TiTaW4 in F-43m / DFT (PBEsol) / average DOS within approximately ±0.2 eV of the Fermi level 0.534 states/eV per atom